formula & symmetry & method & cell volume per atom [Å3/atom] \\
\hline
Sr2Zn3Al & P-6m2 & r²SCAN & 25.5 \\